Computed values

compound, space group, theory, result
normal spinel Mg2SnO4, Fd-3m, DFT (PBEsol), volume of the unit cell (Z = 8) 631.7 Å³; volume per atom 11.28 Å³
NdHo3S6, "P21/m, #11", DFT (r2SCAN), volume of the unit cell 468.0 Å³; number of atoms in the cell 20
HfZrCdAg, "P4mm, #99", GAM, volume of the unit cell 87.05 Å³; number of atoms in the cell 4
RbI, "R3m, #160", DFT (PBEsol), "volume of the unit cell (hexagonal axes, Z = 6) 583.2 Å³"